Simulation summary

r²SCAN predicts that Sr5Ru3H16 [R3m, #160] has a cell volume (hexagonal axes) of 2603 Å³ and a number of formula units Z of 9. PET-OMat-S (machine-learned potential) gives MgY3N [Pmmm] a cell volume of 118.5 Å³, a number of formula units Z of 1 and a volume per atom of 23.71 Å³. BLYP gives BaSn2Te3 [P-3m1, #164] a cell volume (Z = 1) of 236.3 Å³. PBE gives LiInO2 [Cmmm, #65] a cell volume (16 atoms) of 219.5 Å³. PBEsol predicts that TaSbO5 [I4mm, #107] has a cell volume of 257.8 Å³, a number of formula units Z of 2 and a volume per atom of 18.41 Å³. HSE06 gives In3AuSb4 [I-42m] a cell volume of 537.1 Å³ and a number of formula units Z of 2. r²SCAN gives Al2Si7C7N2 [P3m1, #156] a cell volume (Z = 1) of 186.7 Å³ and a volume per atom of 10.37 Å³. PBEsol predicts that Li2ScTlS2Se2 [P1] has a cell volume (Z = 1) of 195.6 Å³. PBEsol gives GeSiN2O [Cc, #9] a cell volume of 259.7 Å³ and a number of formula units Z of 4. r²SCAN+rVV10 gives AgSnTeSe [R-3m] a cell volume (hexagonal axes) of 642.5 Å³ and a number of atoms in the cell of 24. PBE predicts that Ti [Im-3m] has a cell volume (2 atoms) of 34.49 Å³. PET-MAD-S 1.6 (machine-learned potential) predicts that Ga2In8As3PSb6 [Pm, #6] has a cell volume of 615.6 Å³ and a number of atoms in the cell of 20. PET-OMat-S (machine-learned potential) predicts that Ta3Nb3W2 [Pmmm, #47] has a cell volume of 141.1 Å³ and a number of formula units Z of 1. r²SCAN gives TlPt2Se3 [P-3m1, #164] a cell volume (12 atoms) of 290.5 Å³. r²SCAN predicts that GaO [Imm2, #44] has a cell volume of 122.4 Å³ and a number of formula units Z of 4. PBE gives La3TlC [Pm-3m, #221] a cell volume (Z = 1) of 146.6 Å³ and a volume per atom of 29.31 Å³. r²SCAN gives CdHg4SSe4 [I-4m2] a cell volume of 573.6 Å³, a number of formula units Z of 2 and a volume per atom of 28.68 Å³. r²SCAN+D3(BJ) gives SrIn2 [Imma, #74] a cell volume (12 atoms) of 351.2 Å³. PBEsol gives CsMgSbBr6 [P312, #149] a cell volume (Z = 1) of 348.3 Å³ and a volume per atom of 38.70 Å³. PBEsol predicts that Mg2TiZrO6 [P4/mcc] has a cell volume of 226.8 Å³ and a number of formula units Z of 2. r²SCAN+rVV10 gives Cs2SnP2Se6 [P21/c, #14] a cell volume of 1447 Å³, a number of atoms in the cell of 44 and a volume per atom of 32.89 Å³. PBE gives TiO2 [P42/nmc] a cell volume of 61.21 Å³ and a number of formula units Z of 2. r²SCAN gives Na2RuH6 [Cmcm, #63] a cell volume of 312.1 Å³ and a number of formula units Z of 4. SevenNet-0 (machine-learned potential) gives Mg2YbWO6 [R3, #146] a cell volume (hexagonal axes, 30 atoms) of 347.4 Å³. r²SCAN predicts that CoNi5Si3 [Amm2, #38] has a cell volume (Z = 2) of 192.2 Å³. PBEsol gives In2Al3PAs4 [Imm2] a cell volume of 486.8 Å³, a number of formula units Z of 2 and a volume per atom of 24.34 Å³. HSE06 gives Zn2Pd3Pt3 [Pmmm] a cell volume (8 atoms) of 118.1 Å³. PBE predicts that InGa7Al2As10 [Pm, #6] has a cell volume (20 atoms) of 484.9 Å³. PET-OMat-S (machine-learned potential) predicts that InGaAl4N5As [Cm] has a cell volume (24 atoms) of 316.9 Å³. LDA predicts that SrMn2P2 [P-3m1, #164] (remark: doubtful) has a cell volume (5 atoms) of 84.12 Å³ and a volume per atom of 16.82 Å³. r²SCAN gives AgCu6 [R-3] a cell volume (hexagonal axes) of 258.6 Å³, a number of formula units Z of 3 and a volume per atom of 12.31 Å³. r²SCAN gives CrAlSi [Cm, #8] a cell volume of 152.8 Å³ and a number of formula units Z of 4.